DFT results

Q: What does r2SCAN+U give for Mn2P5O15 in P2/c?
A: The Mn 3d orbital occupancy per atom is 4.9, the Mn 3d-band center vs. EF (occupied states) is -3.38 eV, the P 3p orbital occupancy per atom is 1.0, the P 3p-band center vs. EF (occupied states) is -6.95 eV, the O 2p orbital occupancy per atom is 4.9 and the O 2p-band center vs. EF (occupied states) is -4.51 eV.